Calculated properties

Task: estimate the DFT (PBE) result for hafnium carbide in P6_3mc, no. 186.
Answer: cell volume 125.8 Å³ and number of atoms in the cell 8

Task: estimate the PET-OMat-S (machine-learned potential) result for Hg3NI3 in Pm.
Answer: cell volume 232.3 Å³ and number of formula units Z 1